Fe₂Co₃Ge (P3̄m1, trigonal)
functional: rSCAN
net magnetic moment: 10.97 μB per formula unit

LiCrSe₂ (P3̄m1, trigonal)
functional: r2SCAN+rVV10
net magnetic moment: 3.0 μB per formula unit

KPd₃Si₂ (P6/mmm, hexagonal)
functional: r2SCAN
net magnetic moment: 0.00 μB per formula unit

VF₂ (I4₁/amd, tetragonal)
functional: r2SCAN
net magnetic moment: 0.00 μB per formula unit

Cu₂FeAlO₄ (P3̄m1, trigonal)
functional: LDA
remark: other calculations of this phase find no net moment
net magnetic moment: 1.00 μB per formula unit

RbLiY₂S₄ (R3̄m, rhombohedral)
functional: r2SCAN+rVV10
net magnetic moment: 0.00 μB per formula unit

CsAgSn₃ (I4mm, tetragonal)
functional: r2SCAN+rVV10
net magnetic moment: 0.00 μB per formula unit

Sr₂PtTe (Fm3̄m, cubic)
functional: r2SCAN
net magnetic moment: 0.00 μB per formula unit

Fr₂RbPbF₆ (Fm3̄m, cubic)
functional: r2SCAN
net magnetic moment: 0.00 μB per formula unit

CrVF₄ (C2/m, monoclinic)
functional: r2SCAN
net magnetic moment: 0.00 μB per formula unit

HgAu2S2 (P21)
functional: r2SCAN+rVV10
net magnetic moment: 0.00 μB per formula unit

Pd₃Cu (P6₃/mmc, hexagonal)
functional: r2SCAN
net magnetic moment: 0.4 μB per formula unit

antiperovskite Fe₃RhN
functional: r2SCAN
net magnetic moment: 9.61 μB per formula unit

Y₂CrNiGe₄ (Amm2, orthorhombic)
functional: LDA
remark: not the ground state
net magnetic moment: 2.92 μB per formula unit

PdS₆Cl₂ (P2₁/c, monoclinic)
functional: vdW-DF3-opt2
net magnetic moment: 0.00 μB per formula unit

TiF3 (C2/c)
functional: r2SCAN+U
net magnetic moment: 1.0 μB per formula unit

Fe₄Co₃Ni (Pmmm, orthorhombic)
functional: PBEsol
remark: another spin order may be lower
net magnetic moment: 16.69 μB per formula unit

As₂Se₂S (P2₁, monoclinic)
functional: r2SCAN+rVV10
net magnetic moment: 0.00 μB per formula unit

ThPdGa (P-62m)
functional: r2SCAN
net magnetic moment: 0.00 μB per formula unit

Ba₃O₂(SO₄) (Cmc2₁, orthorhombic)
functional: r2SCAN
net magnetic moment: 0.00 μB per formula unit

MnAu₅ (P6̄2m, hexagonal)
functional: PBEsol+SOC
remark: other calculations of this phase find no net moment
net magnetic moment: 4.29 μB per formula unit

LaRuP (Pnma, orthorhombic)
functional: BEEF-vdW
net magnetic moment: 0.00 μB per formula unit

ThCo2Ni3 (Cmmm)
functional: r2SCAN
net magnetic moment: 3.4 μB per formula unit

Fe₇WNi₂ (Amm2, orthorhombic)
functional: WC
remark: another spin order may be lower
net magnetic moment: 15.45 μB per formula unit